Computed values

half-Heusler ScNiBi (space group F-43m), self-trapped electron by r2SCAN (remark: no self-trapped carrier was found) => self-trapping energy E$_{ST}$ 0.00 eV
Mg$_{2}$RhIr (space group Cm, #8) by r2SCAN => formation energy from the elements -0.40 eV per atom